DFT results

formula & symmetry & system & method & result \\
\hline
wurtzite BeTe & #186 & p-type carriers & r2SCAN with spin–orbit coupling & peak relaxation-time-normalized power factor at room temperature 4.1 ×10¹⁰ W/(m K² s); peak relaxation-time-normalized power factor at 600 K 13 ×10¹⁰ W/(m K² s); peak relaxation-time-normalized power factor at 900 K 25 ×10¹⁰ W/(m K² s) \\
Ca1 Ga2 Pt2 & #139 & - & r2SCAN & volume 18 Å^3/atom \\